{"formula": "double perovskite Sr2CrSbO6", "sg": "C2/m, #12", "xc": "r2SCAN+U", "conduction-band effective mass 9° off the bc-plane normal [m0]": 0.68, "electron effective mass along [010] [m0]": 0.74, "conduction-band effective mass at 9° from the c axis [m0]": 0.76}
{"formula": "CrV4S8", "sg": "P63/mmc, #194", "xc": "r²SCAN", "electron effective mass in the ab plane [m0]": 4.6, "electron effective mass along the c axis [m0]": 3.0}
{"formula": "molybdenum disulphide", "sg": "P-6m2, #187", "measured": "MoS2 (P63/mmc): electron mass = 0.85 m_e (approximate, electron-doped surface layer, density of order 1e13 cm-2, ARPES)", "xc": "r2SCAN+rVV10", "electron effective mass in the ab plane [m0]": 0.62, "electron effective mass along the c axis [m0]": 1.2}
{"formula": "NaInGeS3", "sg": "P21/m, #11", "xc": "r2SCAN+rVV10", "electron effective mass along [010] [m0]": 0.20, "conduction-band effective mass at 10° from the c axis [m0]": 0.50, "conduction-band effective mass 10° off the bc-plane normal [m0]": 4.1}
{"formula": "BaLa2PdO5", "sg": "P4/mbm, #127", "xc": "r²SCAN", "electron effective mass in the ab plane [m0]": 6.1, "electron effective mass along the c axis [m0]": 17}
{"formula": "Ac2SnCl2", "sg": "P-3m1, #164", "xc": "r2SCAN+rVV10", "electron effective mass in the ab plane [m0]": 0.34, "electron effective mass along the c axis [m0]": 0.60}
{"formula": "(NO2)BiF6", "sg": "Cmmm, #65", "xc": "r2SCAN+rVV10", "electron effective mass along the c axis [m0]": 0.87, "electron effective mass along [010] [m0]": 0.99, "electron effective mass along the a axis [m0]": 1.2}
{"formula": "SrNiF6", "sg": "R-3, #148", "xc": "r2SCAN+U", "electron effective mass in the ab plane [m0]": 5.7, "electron effective mass along the c axis [m0]": 11}
{"formula": "defect chalcopyrite magnesium gallium selenide", "xc": "r2SCAN+rVV10", "electron effective mass in the ab plane [m0]": 0.21, "electron effective mass along the c axis [m0]": 0.26}
{"formula": "NaPbVCl6", "sg": "P312, #149", "xc": "r2SCAN+U+rVV10", "electron effective mass in the ab plane [m0]": 14}
{"formula": "Ta2CoRhSn2", "sg": "Pm, #6", "xc": "r²SCAN", "conduction-band effective mass 5° off the bc-plane normal [m0]": 1.1, "electron effective mass along [010] [m0]": 1.4, "conduction-band effective mass at 5° from the c axis [m0]": 2.6}